DFT results

compound; space group; system; method; remark; ΔE_sub [eV]
Al2Ti5C3; R-3m; silicon substitutional on aluminum, 1 in 8; DFT-HSE06; -; -0.34
Ca5SrO6; C2/m; sodium substitutional on calcium (site 1 of 3), 1 in 15; MACE-MPA-0 (machine-learned potential); -; 3.43
HfRh3B; Pm-3m; Zr substituting for Hf, 1 in 7; MACE-MPA-0+D3(BJ) (machine-learned potential); -; 0.21
Ga7Te10; R32; Ge substituting for Te (site 1 of 5), 1 in 20; AM05; doubtful: it includes the strain energy of another functional's geometry; 1.64
TaGeTe4; -; silicon substitutional on germanium in a sheet, 1 in 6; PET-MAD-S 1.6 (machine-learned potential); -; 0.24
Sn3AuBa; I4mm; palladium substitutional on gold, 1 in 5; DFT-r2SCAN; doubtful; -0.73
VCaNaO4; Cmcm; molybdenum substitutional on vanadium, 1 in 4; DFT-HSE06; doubtful: it includes the strain energy of another functional's geometry; 3.23
GaAlSb2; I-42d; Hg substituting for Al, 1 in 10; PET-OMat-S (machine-learned potential); -; 0.72
MoNbZrN3; P-3m1; titanium substitutional on molybdenum, 1 in 8; DFT-r2SCAN; -; -3.72
Co3ZrB2; R-3m; yttrium substitutional on zirconium (site 1 of 2), 1 in 6; r2SCAN+rVV10+SOC; -; 0.82
InGa4N5; Imm2; As substituting for N (next to 2 Ga and 2 In), 1 in 15; DFT-r2SCAN; -; 2.61
Rh3Ir; I4/mmm; gold substitutional on rhodium (site 1 of 2), 1 in 24; r2SCAN+rVV10; doubtful; 0.75
ordered Cd0.2Hg0.4Zn0.4Te; P1; lithium substitutional on zinc (site 2 of 2), 1 in 6; SevenNet-l3i5 (machine-learned potential); -; -0.72
Ta3B2; P4/mbm; zirconium substitutional on tantalum (12-fold site), 1 in 24; PET-OMat-S (machine-learned potential); -; 0.95
Zn4AuIr2; Cmmm; aluminum substitutional on zinc (11-fold site), 1 in 16; PET-OMat-S (machine-learned potential); -; -0.98
Sr3RhN3; P63/m; In substituting for Rh, 1 in 4; DFT-r2SCAN; -; 0.53
SnNi7; P-6m2; platinum substitutional on nickel (site 1 of 3), 1 in 21; DFT-HSE06; doubtful; -0.48
KBO2; R-3c; silicon substitutional on boron, 1 in 12; DFT-HSE06; -; 3.15
ordered Ba0.875Ca0.125; Fm-3m; lithium substitutional on calcium, 1 in 4; DFT-PBEsol; -; 0.36
Mg2Pd3Sn3; P63/mcm; Cd substituting for Mg, 1 in 8; rMS-RPBEl; doubtful: it includes the strain energy of another functional's geometry; 0.64
FeSi2; P4/mmm; antimony substitutional on silicon, 1 in 36; DFT (LDA); doubtful: it includes the strain energy of another functional's geometry; 2.44
ordered Sc0.5In0.25Ga0.25N; Pmmm; carbon substitutional on nitrogen (next to 2 Ga and 4 Sc), 1 in 16; optB88-vdW; doubtful: it includes the strain energy of another functional's geometry; 4.13
PdPtLa2Mg4; Amm2; lutetium substitutional on lanthanum (next to 10 Mg and 3 Pd), 1 in 6; DFT-PBEsol; -; 0.23
V2SrO5; Pmmn; chromium substitutional on vanadium, 1 in 8; vdW-DF2; doubtful: it includes the strain energy of another functional's geometry; 1.83
V2NbZrGe2; P4mm; chromium substitutional on niobium, 1 in 4; DFT-PBEsol; -; 1.78
Ba4SrAu; P21/m; Ga substituting for Au, 1 in 4; DFT (LDA); doubtful: it includes the strain energy of another functional's geometry; 0.45
ordered W0.25Mo0.75P1.5As0.5; Cm; selenium substitutional on phosphorus (site 2 of 6), 1 in 18; DFT-HSE06; -; 1.24
WCs2SBr5; I4mm; phosphorus substitutional on sulfur, 1 in 4; DFT-r2SCAN; -; 1.40
In4AlN5; R3m; O substituting for N (site 5 of 5), 1 in 15; DFT-PBEsol; doubtful; -2.35
orthorhombic VCaO3; -; bismuth substitutional on calcium, 1 in 8; GAM; doubtful: it includes the strain energy of another functional's geometry; 3.60
WGe2; I4/mmm; platinum substitutional on tungsten, 1 in 9; revTPSS; doubtful: it includes the strain energy of another functional's geometry; 0.92
IrCaB; C2/m; tantalum substitutional on calcium, 1 in 12; DFT-r2SCAN; -; 2.15